Calculated properties

Compound, Symmetry, System, Theory, "r²SCAN+rVV10 κl,avg at T = 300 K [W/m·K]", Minimum over directions of the lattice thermal conductivity κl at 300 K from r2SCAN Boltzmann transport [W/m·K], Ratio of largest to smallest principal lattice thermal conductivity at 300 K from the phonon Boltzmann equation at the r²SCAN level, "Average frequency-normalised phonon linewidth at 300 K (Boltzmann transport, r2SCAN) [%]", "Wigner coherence term as a fraction of the total lattice thermal conductivity at 300 K (r2SCAN, Boltzmann transport) [%]"
PtSi2S6, "P-31m, no. 162", temperature: 300, Boltzmann equation in r²SCAN+rVV10, 26.7, 2.44, 15.91, 0.55, 0.49